Simulation summary

[GGA-PBE] tetragonal SrLaNiO4 (I4mm): calculated band-gap energy = 0.00 eV
[HSE06 hybrid DFT] CaPb2TeO6 (R-3): calculated band-gap energy = 4.29 eV